Simulation summary

We ran r²SCAN on AuNi4N (C2/c) and found that its spectral reflectance R(λ) at 450 nm is 49 %, its spectral reflectance R(λ) at 550 nm is 54 %, its spectral reflectance R(λ) at 633 nm is 56 % and its spectral reflectance R(λ) at 650 nm is 57 %.

When WV3Ta2 (R-3m) ((11-20) plane strained biaxially by -2%) is calculated with PET-OMAD-S (machine-learned potential), the average volume per atom is 14.9 Å³ per atom.

When PtGdAs (P6_3/mmc) is calculated with r²SCAN, the density of electronic states at ε_F is 0.19 per eV per atom.

When CoY3C4 (P-1) is calculated with r²SCAN, the volume-normalised absorption cross-section of a small spherical particle in water over 400–700 nm is 20 μm²/μm³ and the volume-normalised absorption cross-section of a small spherical particle in water over 700–1350 nm is 6.0 μm²/μm³.